At the r2SCAN level, a neutral Fe monovacancy (V(Fe)) in orthorhombic diiron phosphide (site 4c at 0.02 0.25 0.16, Fe-rich) shows a defect formation energy of 1.04 eV. At the HSE06 level, a neutral Al-on-Co antisite defect (Al(Co)) in CoGa4Al in I4/mcm (24-atom cell, from the pure elements) (remark: doubtful: it includes the strain energy of another functional's geometry) shows a defect formation energy of 1.70 eV. At the PBEsol level, a neutral Y vacancy (site 2 of 3) in Y2Se3 in C2/m (30-atom cell, Se-rich) shows a defect formation energy of 3.19 eV. At the rMS-RPBEl level, a neutral Hf monovacancy (V(Hf)) (site 1 of 3) in Hf3ZrN4 in R3m (32-atom cell, from the pure elements) (remark: doubtful: it includes the strain energy of another functional's geometry) shows a defect formation energy of 2.87 eV.